{"compound": "SrAl", "space_group": "Cmcm", "system": "neutral Al-on-Sr antisite, 32-atom cell, Al-rich", "method": "hybrid DFT (HSE06)", "remark": "doubtful: it includes the strain energy of another functional's geometry", "defect formation enthalpy ΔH_f [eV]": -0.18}